Within r2SCAN+rVV10, WNb7Ti2Se14S2 (P-6m2) (remark: the magnetic order is undecided) is found to have a magnetic moment per formula unit of 1.61 μB.